DFT results

At the DFT (r2SCAN) level, In₁₂RhLa₄ (Im-3m, no. 229) shows a free-carrier plasma frequency of 3.3 eV, an rms electron speed at EF of 0.58 ×10⁶ m/s, an Allen–Dynes logarithmically averaged phonon energy of 11 meV, a coupling-weighted RMS phonon energy of 12 meV, a λ⟨ω²⟩ of 44 meV² and a phonon energy ħω where cumulative λ(ω) reaches λ/2 of 12 meV. At the DFT (r2SCAN) level, NbNiAs2 (Pnma) shows a free-carrier plasma frequency of 2.7 eV, an rms electron speed at EF of 0.35 ×10⁶ m/s, an Allen–Dynes logarithmically averaged phonon energy of 19 meV, a coupling-weighted RMS phonon energy of 22 meV, a λ⟨ω²⟩ of 140 meV² and a phonon energy ħω where cumulative λ(ω) reaches λ/2 of 19 meV. At the DFT (r2SCAN) level, LaIrGe (I41md) shows a Drude plasma frequency in the a direction of 2.3 eV and a c-axis plasma frequency of 2.4 eV. According to PBEsol+SOC, BaRh2Sn2 (I4/mmm) has a free-carrier plasma frequency of 3.4 eV, an rms electron speed at EF of 0.52 ×10⁶ m/s, an Allen–Dynes logarithmically averaged phonon energy of 9.2 meV, a coupling-weighted RMS phonon energy of 12 meV, a λ⟨ω²⟩ of 42 meV² and a phonon energy ħω where cumulative λ(ω) reaches λ/2 of 8.3 meV. At the DFT (r2SCAN) level, tetragonal tin monophosphide shows a free-carrier plasma frequency of 7.4 eV, an rms electron speed at EF of 1.39 ×10⁶ m/s, a N(EF) for both spins of 0.24 per eV per atom, an electron–phonon mass-enhancement parameter λ of 0.37, a λtr of 0.43 and a λtr-weighted median phonon energy of 25 meV. According to DFT (r2SCAN), CuErSb₂ (P4/nmm, no. 129) has a free-carrier plasma frequency of 5.2 eV, an rms electron speed at EF of 0.87 ×10⁶ m/s, a N(EF) for both spins of 0.30 per eV per atom, an electron–phonon mass-enhancement parameter λ of 0.42, a λtr of 0.47 and a λtr-weighted median phonon energy of 12 meV. At the DFT (r2SCAN) level, SrAl2 (Imma) shows a free-carrier plasma frequency of 2.4 eV, an rms electron speed at EF of 0.59 ×10⁶ m/s, a N(EF) for both spins of 0.16 per eV per atom, an electron–phonon mass-enhancement parameter λ of 0.14, a λtr of 0.14 and a λtr-weighted median phonon energy of 22 meV. At the DFT-PBEsol level, L12 Pt₃Mn shows a majority-spin plasma energy of 5.1 eV, a majority-spin DOS at EF of 0.46 per eV per atom, an e–ph coupling parameter λ_maj of majority-spin electrons of 0.27, an electron–phonon transport coupling constant λtr for majority-spin carriers of 0.25, an ωp for minority-spin electrons of 3.5 eV and a minority-spin density of states at the Fermi level of 0.31 per eV per atom.